Calculated properties

Crystal; Symmetry; Functional; Result
Cu2Au2Se7; P-1; r2SCAN+rVV10; "electric field gradient Vzz at Cu 8.61 ×10²¹ V/m²; Cu quadrupolar asymmetry parameter ηQ 0.09; abs(CQ) for Cu 45.8 MHz; highest nuclear quadrupole resonance frequency of copper 22.9 MHz"
CdCrPuO6; P-31c; r2SCAN+U; "electric field gradient Vzz at Cd -1.18 ×10²¹ V/m²; Cd quadrupolar asymmetry parameter ηQ 0.00; electric field gradient Vzz at Cr -0.088 ×10²¹ V/m²; Cr quadrupolar asymmetry parameter ηQ 0.00; abs(CQ) for Cr 0.320 MHz; highest nuclear quadrupole resonance frequency of chromium 0.160 MHz"
V6Mo2Mn; C2/m; r²SCAN; "electric field gradient Vzz at Mo -3.81 ×10²¹ V/m²; Mo quadrupolar asymmetry parameter ηQ 0.77; abs(CQ) for Mo 2.03 MHz; highest nuclear quadrupole resonance frequency of molybdenum 0.557 MHz; electric field gradient Vzz at Mn 0.59 ×10²¹ V/m²; Mn quadrupolar asymmetry parameter ηQ 0.02"
Ca2GaSi; P21/m; r²SCAN; "electric field gradient Vzz at Ga -1.84 ×10²¹ V/m²; Ga quadrupolar asymmetry parameter ηQ 0.55; abs(CQ) for Ga 7.61 MHz; highest nuclear quadrupole resonance frequency of gallium 4.00 MHz; electric field gradient Vzz at Si 0.62 ×10²¹ V/m²; Si quadrupolar asymmetry parameter ηQ 0.34"
HfSnBi; P4/nmm; r2SCAN+rVV10; "electric field gradient Vzz at Bi 16.2 ×10²¹ V/m²; Bi quadrupolar asymmetry parameter ηQ 0.00; abs(CQ) for Bi 165 MHz; highest nuclear quadrupole resonance frequency of bismuth 27.6 MHz"
TiAu4; Immm; r²SCAN; "electric field gradient Vzz at Ti -1.17 ×10²¹ V/m²; abs(CQ) for Ti 6.97 MHz; highest nuclear quadrupole resonance frequency of titanium 1.49 MHz"
GdPo; P-6m2; r2SCAN+rVV10; "electric field gradient Vzz at Gd -2.77 ×10²¹ V/m²; Gd quadrupolar asymmetry parameter ηQ 0.00; abs(CQ) for Gd 85.1 MHz; highest nuclear quadrupole resonance frequency of gadolinium 42.5 MHz; electric field gradient Vzz at Po 11.0 ×10²¹ V/m²; Po quadrupolar asymmetry parameter ηQ 0.00"
La3Mg2Zn; P4/mmm; r²SCAN; "electric field gradient Vzz at Mg 0.15 ×10²¹ V/m²; Mg quadrupolar asymmetry parameter ηQ 0.00; abs(CQ) for Mg 0.738 MHz; highest nuclear quadrupole resonance frequency of magnesium 0.221 MHz; electric field gradient Vzz at Zn -0.15 ×10²¹ V/m²; Zn quadrupolar asymmetry parameter ηQ 0.00"
BeGaAlSe4; I-4; r²SCAN; "electric field gradient Vzz at Be -0.041 ×10²¹ V/m²; Be quadrupolar asymmetry parameter ηQ 0.00; abs(CQ) for Be 0.053 MHz; highest nuclear quadrupole resonance frequency of beryllium 0.026 MHz; electric field gradient Vzz at Ga 0.104 ×10²¹ V/m²; Ga quadrupolar asymmetry parameter ηQ 0.00"
Ba6PdPtAg2; P21/c; r²SCAN; "electric field gradient Vzz at Pd -1.41 ×10²¹ V/m²; Pd quadrupolar asymmetry parameter ηQ 0.72; abs(CQ) for Pd 22.4 MHz; highest nuclear quadrupole resonance frequency of palladium 6.22 MHz; electric field gradient Vzz at Ag 2.70 ×10²¹ V/m²; Ag quadrupolar asymmetry parameter ηQ 0.76"
Li2MgSi; P-43m; r²SCAN; "electric field gradient Vzz at Si -0.131 ×10²¹ V/m²; Si quadrupolar asymmetry parameter ηQ 0.00"
Yb2Si2O7; C2/m; r²SCAN; "electric field gradient Vzz at Si 2.02 ×10²¹ V/m²; Si quadrupolar asymmetry parameter ηQ 0.28"
LaY3Se6; P21/m; r2SCAN+rVV10; "electric field gradient Vzz at La -3.04 ×10²¹ V/m²; La quadrupolar asymmetry parameter ηQ 0.62; abs(CQ) for La 15.1 MHz; highest nuclear quadrupole resonance frequency of lanthanum 3.11 MHz"
Mg2PdSi; P63/mmc; r²SCAN; "electric field gradient Vzz at Mg 0.13 ×10²¹ V/m²; Mg quadrupolar asymmetry parameter ηQ 0.00; abs(CQ) for Mg 0.639 MHz; highest nuclear quadrupole resonance frequency of magnesium 0.192 MHz; electric field gradient Vzz at Pd 6.92 ×10²¹ V/m²; Pd quadrupolar asymmetry parameter ηQ 0.00"
Ca3AlAs3; Pnma; r²SCAN; "electric field gradient Vzz at Al -0.37 ×10²¹ V/m²; Al quadrupolar asymmetry parameter ηQ 0.86; abs(CQ) for Al 1.33 MHz; highest nuclear quadrupole resonance frequency of aluminum 0.358 MHz"
YSc3Ga4; P4/mmm; r²SCAN; "electric field gradient Vzz at Y -1.08 ×10²¹ V/m²; Y quadrupolar asymmetry parameter ηQ 0.00; electric field gradient Vzz at Ga 0.53 ×10²¹ V/m²; Ga quadrupolar asymmetry parameter ηQ 0.89; abs(CQ) for Ga 2.18 MHz; highest nuclear quadrupole resonance frequency of gallium 1.23 MHz"